Calculated properties

r2SCAN+rVV10 gives orthorhombic Bi₂In₃Ag (Cmcm) an ε_1 at 633 nm of -23 and an imaginary part of the dielectric constant at a wavelength of 633 nm of 36.

optB88-vdW gives monoclinic Pt₂S₂SeTe (P2/m) a near-Fermi-level density of states (DOS, window half-width ≈ 0.4 eV) of 0.237 states/eV per atom.

r2SCAN+U predicts that monoclinic Fe₂Ba₃O₈ (C2/m) has a [101] hole mass of 1.3 m_0, a m*_h (14° off [101̄]) of 2.5 m_0 and a hole effective mass along the b axis of 4.8 m_0.

r2SCAN+U gives orthorhombic TaCu₆O₈ (F222) a Fermi-level density of states of 0.054 per eV per atom.

r2SCAN+SOC predicts that negative charge carriers (e⁻) in α-yttrium pyrosilicate has an absolute Seebeck coefficient S(T = 300 K) at doping level N = 1e+18 cm⁻³ of -435 uV/K, an absolute Seebeck coefficient S(T = 300 K) at doping level N = 1e+19 cm⁻³ of -242 uV/K, an absolute Seebeck coefficient S(T = 300 K) at doping level N = 1e+20 cm⁻³ of -80 uV/K and an absolute Seebeck coefficient S(T = 300 K) at doping level N = 1e+21 cm⁻³ of -18 uV/K.

r2SCAN gives Cm2Ti2O5S2 (I4/mmm) an energy offset ΔE to the next same-spin valence band of 0.00 eV.

r2SCAN gives tetragonal MnY₂BaS₅ (I4/mcm) a mean force-constant self-term for Ba of 54 N/m, a mean force-constant self-term for Y of 104 N/m, a mean force-constant self-term for Mn of 141 N/m and a mean force-constant self-term for S of 103 N/m.

r2SCAN predicts that Cu on Si(110) has an areal energy density of the interface of 0.86 J/m².